{"compound": "PdSBr3", "space_group": "C2/c, #15", "method": "r2SCAN+rVV10", "calculated least direct gap [eV]": 0.30}
{"compound": "C10H12N2O2", "space_group": "P21, #4", "method": "r2SCAN+rVV10", "hole mass (at 20° from a) [m_e]": 2.6, "hole mass (along b) [m_e]": 3.7, "hole mass (at 14° from [101]) [m_e]": 3.9}
{"compound": "zirconium rhodium bismuth antimonide Zr4Rh4BiSb3", "space_group": "P-43m, #215", "method": "DFT (PBEsol)", "remark": "doubtful", "mean electronic relative permittivity": 16.87, "long-wavelength refractive index (mean over directions)": 4.108}
{"compound": "cobalt manganese sulfide Co3Mn3S8", "space_group": "R-3m, #166", "method": "r2SCAN meta-GGA", "states at the Fermi level [per eV per atom]": 0.30}
{"compound": "FeNiRh4Ga2", "space_group": "P4/mmm", "method": "HSE06 hybrid DFT", "calculated band gap [eV]": 0.00}
{"compound": "yttrium silver telluride YAg3Te3", "space_group": "R-3, #148", "method": "r2SCAN+rVV10 shifted to the HSE06 gap", "refractive index at 589 nm (across c)": 3.68, "refractive index at 589 nm (along c)": 4.15}
{"compound": "VTe4Br", "space_group": "C2/c, #15", "method": "r2SCAN+rVV10", "field gradient Vzz (V) [×10²¹ V/m²]": 3.99, "field gradient's asymmetry (V)": 0.29, "quadrupole coupling size (V) [MHz]": 5.02, "highest NQR line (V) [MHz]": 1.07, "field gradient Vzz (Br) [×10²¹ V/m²]": -18.3, "field gradient's asymmetry (Br)": 0.03}
{"compound": "V6Ru5Pt intermetallic", "space_group": "Cmmm, #65", "method": "r2SCAN meta-GGA", "energy of formation [eV per atom]": -0.30}
{"compound": "Sc6In2CN", "space_group": "P4/mmm, #123", "system": "+0.75% shear strain between [110] and [001]", "method": "r2SCAN meta-GGA", "density of states within about 0.2 eV of the Fermi level [states/eV per atom]": 0.370, "energy relative to the unstrained cell [meV/atom]": 0.286, "shear stress [GPa]": 0.669}
{"compound": "iron germanide Fe5Ge", "space_group": "P-3m1, #164", "method": "PET-OMat-S (machine-learned potential)", "remark": "without LO-TO splitting", "top optical phonon [cm⁻¹]": 280}
{"compound": "K4Au8Ga intermetallic", "space_group": "C2/m, #12", "system": "(101) facet", "method": "r2SCAN meta-GGA", "surface energy [J/m²]": 0.49}
{"compound": "Si3C4", "space_group": "C2/m, #12", "system": "on the lattice of Ge3C4", "method": "TPSS", "calculated smallest direct gap [eV]": 1.552}